First-principles data

| Crystal | Symmetry | System | Theory | Remark | Net moment [μB per atom] | experiment |
|---|---|---|---|---|---|---|
| MoCr3Pd12 | P4/mmm | - | DFT-r2SCAN | - | 0.00 | - |
| CoPt2Pd | R-3m | (11-20) surface, 4.1 Å film | DFT-r2SCAN | - | 0.97 | - |
| Ca₂MgTeO₆ | P1̄ | - | DFT-HSE06 | - | 0.00 | - |
| Cs₂InCrCl₆ | Fm3̄m | keeping the Cs₂InCrBr₆ lattice | r2SCAN+rVV10 | - | 0.30 | - |
| K₄(O₂)₆Br | Im3̄ | - | DFT-r2SCAN | - | 0.06 | - |
| Ta₂NbO₈ | C2/m | - | r2SCANh | - | 0.00 | - |
| Cr₂As | P4/nmm | - | DFT-r2SCAN | - | 0.00 | - |
| Zr₃Co₂ | Immm | - | DFT-r2SCAN | - | 0.00 | - |
| PtGeSe | Pca2₁ | - | DFT-r2SCAN | - | 0.00 | - |
| CuCrTiS₄ | Cm | - | DFT-r2SCAN | - | 0.00 | - |
| Ca₂Y₈Th₂C₁₅ | P2/m | - | DFT-PBEsol | - | 0.00 | - |
| Ga₂SiO₄ | Pna2₁ | - | DFT-r2SCAN | - | 0.00 | - |
| BaYNiTe₃ | C2/m | - | r2SCAN+rVV10 | - | 0.00 | - |
| Mn₃CoSi₄ | R3 | - | OFR2 | the magnetic order is undecided | 0.00 | - |
| Bi₂FeGaO₆ | R3 | - | DFT-r2SCAN | - | 0.00 | - |
| Heusler Co₂VSi | - | - | DFT-r2SCAN | - | 0.75 | - |
| AlO(CO3) | Ama2 | - | r2SCAN+rVV10 | - | 0.00 | - |
| MnRh₄ | I4/m | - | DFT-r2SCAN | - | 0.00 | - |
| Ti₃CrC | P4̄m2 | - | DFT-r2SCAN | - | 0.00 | - |
| ordered Mg₀.₅Cd₀.₅Sb₂ | C2 | - | r2SCAN+rVV10 | - | 0.00 | - |
| NaYZrS₄ | P2/m | - | DFT-r2SCAN | - | 0.00 | - |
| CoNi | Pnma | - | DFT-r2SCAN | - | 1.30 | Co0.5Ni0.5 (alloy, fcc, Fm-3m): saturation moment per atom 1.173 μB (298 K) |
| CoPt₂Ni₅ | Cmmm | - | DFT-PBEsol | - | 0.71 | - |
| Sr₂LaInN | P4/mmm | - | r2SCAN+rVV10 | - | 0.00 | - |